r²SCAN gives YPd4Al3 [R-3m] a number of electrons in occupied 4d states per Y atom of 1.9, a mean energy of the filled yttrium 4d states measured from the Fermi level of -2.16 eV, a number of electrons in occupied 4d states per Pd atom of 9.3, a mean energy of the filled palladium 4d states measured from the Fermi level of -3.87 eV, a number of electrons in occupied 3p states per Al atom of 2.2 and a mean energy of the filled aluminum 3p states measured from the Fermi level of -3.73 eV.

HSE06 predicts that the (001) surface of Cd2GeSiAs4 [I-4] (ending in half a plane of As over CdSi, from the bulk band edges) has an E_vac − E_VBM of 5.44 eV.

r²SCAN predicts that YGaO3 [C2/c] has a number of electrons in occupied 4d states per Y atom of 1.1, a normalized first moment of the occupied Y 4d projected density of states about the VBM of -2.38 eV, a number of electrons in occupied 4s states per Ga atom of 0.5, a normalized first moment of the occupied Ga 4s projected density of states about the VBM of -5.28 eV, a number of electrons in occupied 4p states per Ga atom of 0.8 and a normalized first moment of the occupied Ga 4p projected density of states about the VBM of -3.02 eV.

r2SCAN+rVV10 gives SrAs [P-6m2] an E_above_hull of 31 meV atom⁻¹, a cohesive energy per atom of 3.77 eV per atom and a ρ of 4.40 g/cc.

r²SCAN gives Ba2CuO2F2 [I4/mmm] (P = 2 GPa) a density of states N(E) averaged over approximately EF ± 0.2 eV of 0.104 states/eV per atom.

PBEsol+DMFT gives an As substitutional on Se (As_{Se}) in Ba2Ag2NiO2Se2 [I4/mmm] (site fraction 1/8) a largest long-lived d-shell local moment in the paramagnetic state of 1.629 Bohr magnetons and a maximum instantaneous local moment of a d shell of 1.719 Bohr magnetons.

r²SCAN gives SrPtAuIn2 [P4/nmm] a calculated Eg of 0.00 eV.

r²SCAN predicts that KTa5O13 [Pbcm] has an n-type DOS effective mass of 6.9 m_0, a CB effective density of states at 300 K of 4.5e+20 cm⁻³, an E_CB2 − E_CB1 of 0.00 eV, a valence-band hole effective mass of 3.5 m_0, an effective hole mass for density of states calculations of 5.4 m_0 and a Nv at 300 K of 3.2e+20 cm⁻³.

MACE-MPA-0 (machine-learned potential) gives CaCuPtSi2 [I-4m2] a single-crystal elastic constant C44 of 54.68 GPa, a ν (Hill average) of 0.316, a polycrystalline longitudinal sound velocity of 4.797 km s⁻¹, a shear sound speed (polycrystalline) of 2.490 km s⁻¹ and an elastic Debye temperature θD of 322.6 K.

mBEEF gives PbSrPBr [R3m] (+0.5% uniaxial strain along [1-100]) a mh* (harmonic average over directions) of 0.964 m_0.

r²SCAN gives DyRu4B4 [I41/acd] a ρλ figure of merit along the worst transport axis of 24.3 ×10⁻¹⁶ Ω m².

r2SCAN+rVV10 predicts that BaSrPbCl6 [P-31c] has a number of electrons in occupied 5p states per Ba atom of 6.0, a normalized first moment of the occupied Ba 5p projected density of states about the VBM of -10.93 eV, a number of electrons in occupied 6s states per Pb atom of 2.0, a normalized first moment of the occupied Pb 6s projected density of states about the VBM of -5.50 eV, a number of electrons in occupied 6p states per Pb atom of 1.2 and a number of electrons in occupied 3p states per Cl atom of 5.7.

r²SCAN predicts that La5YGa6 [Cmmm] has a bulk modulus K of 58 GPa.

r²SCAN predicts that NH4NaPO3F·H2O [Pc] (remark: signs depend on the cell's orientation) has a SHG tensor component d11 of 0.65 pm/V, a SHG tensor component d33 of -0.39 pm/V, a SHG tensor component d32 of 0.31 pm/V, a SHG tensor component d13 of 0.06 pm/V, a SHG tensor component d31 of 0.04 pm/V and a SHG tensor component d12 of -0.02 pm/V.

r²SCAN predicts that Pd2Au2In [C2/m] has a ρλ figure of merit along the worst transport axis of 11.0 ×10⁻¹⁶ Ω m².

r²SCAN gives ZnSnF4 [P1] an E_above_hull of 35 meV atom⁻¹, a cohesive energy per atom of 3.84 eV per atom, a ρ of 4.94 g/cc and a formation energy E_f calculated with spin–orbit coupling (SOC) of -2.458 eV per atom.

GGA-PBEsol predicts that TlIn3Br4 [Cmmm] (remark: without LO-TO splitting) has a highest-frequency Γ mode without LO–TO splitting of 98 cm⁻¹.

r²SCAN predicts that Zr2Fe2Al [Cmmm] has a number of electrons in occupied 4d states per Zr atom of 3.2, a mean energy of the filled zirconium 4d states measured from the Fermi level of -2.25 eV, a number of electrons in occupied 3d states per Fe atom of 6.8, a mean energy of the filled iron 3d states measured from the Fermi level of -2.52 eV, a number of electrons in occupied 3p states per Al atom of 2.4 and a mean energy of the filled aluminum 3p states measured from the Fermi level of -2.50 eV.

r2SCAN+U gives Li3Zn3Ti6O16 [P21] a bulk modulus K of 139 GPa.

LDA gives Sr3OS2 [P-3m1] a frequency of the lowest Γ-point optical mode (negative values denote imaginary frequencies) of 89.61 cm⁻¹.

r2SCAN+rVV10 predicts that C5H5ClN2 [P21/c] has a mean atoms-in-molecules (AIM) basin volume for C of 9.9 Å^3, a mean atoms-in-molecules (AIM) basin volume for H of 5.2 Å^3, a mean atoms-in-molecules (AIM) basin volume for N of 16.6 Å^3 and a mean atoms-in-molecules (AIM) basin volume for Cl of 28.4 Å^3.

r2SCAN+U gives Ni5MnO4(BO3)2 [Pmc21] an electric field gradient Vzz at Mn of 3.91 ×10²¹ V/m², an asymmetry parameter of the electric field gradient at Mn of 0.53, an unsigned quadrupole coupling constant (QCC) of Mn of 31.2 MHz and a max. NQR freq. (Mn) of 8.92 MHz.

r²SCAN gives ScMoC2 [R-3m] an interband imaginary permittivity ε″ at 3 eV of 11 and an interband imaginary permittivity ε″ at 5 eV of 11.

HSE06 + SOC predicts that electrons in InGaAlSb3 [Imm2] has a thermopower S with 1e+18 carriers/cm³ at 900 K of -493 uV/K, a thermopower S with 1e+19 carriers/cm³ at 900 K of -335 uV/K and a thermopower S with 1e+20 carriers/cm³ at 900 K of -193 uV/K.